{"compound": "zinc-blende Sn₀.₅Ge₀.₅", "method": "WC", "conventional cell volume [Å³]": 228.5, "number of atoms in the cell": 8}
{"compound": "Ca2 S1 Te1", "space_group": "#123", "method": "PET-OMAD-S+D3(BJ) (machine-learned potential)", "volume of the conventional unit cell [Å³]": 103.3, "number of formula units Z": 1}